Calculated properties

Calculations on VTiSi2C4 [P3m1, trigonal] with MACE-MPA-0 (machine-learned potential) yield a unit cell volume (8 atoms) of 91.48 Å³.
With HSE06 hybrid DFT, we obtain for TiFeB2 [Amm2, orthorhombic] a unit cell volume of 75.23 Å³ and a number of atoms in the cell of 8.
With EAM (force field), we obtain for Fe4Pd3 [I4/mmm, tetragonal] a unit cell volume of 182.9 Å³ and a number of atoms in the cell of 14.
Calculations on Mg3Zn5S8 [P3m1, trigonal] with PET-OMat-S (machine-learned potential) yield a unit cell volume (16 atoms) of 340.1 Å³ and a volume per atom of 21.26 Å³.
With PET-MAD-S 1.6 (machine-learned potential), we obtain for Mg2CdZn2Te5 [I-4m2, tetragonal] a unit cell volume of 636.2 Å³ and a number of formula units Z of 2.
Calculations on NbAg4 [I4/m, tetragonal] with MACE-MPA-0 (machine-learned potential) yield a unit cell volume of 180.1 Å³ and a number of atoms in the cell of 10.
With DFT (PBE), we obtain for Dy4Fe3C6 [R-3m, rhombohedral] a unit cell volume (hexagonal axes) of 558.9 Å³ and a number of formula units Z of 3.
Calculations on Au8TaO4(AsO4)7 [C2, monoclinic] with r2SCAN meta-GGA yield a unit cell volume of 1506 Å³ and a number of formula units Z of 2.
With PET-OMat-S (machine-learned potential), we obtain for HfNb3Sn2 [Amm2, orthorhombic] a unit cell volume (Z = 2) of 239.5 Å³.
Calculations on Y6ScGaN8 [P2/m, monoclinic] with DFT (PBEsol) yield a unit cell volume (16 atoms) of 213.5 Å³.
Calculations on Ru3Ir [Pmm2] with r2SCAN meta-GGA yield a unit cell volume of 54.63 Å³ and a number of formula units Z of 1.
Calculations on BaNi2SnSb [P4/nmm] with PET-OMat-S (machine-learned potential) yield a unit cell volume (Z = 2) of 222.5 Å³.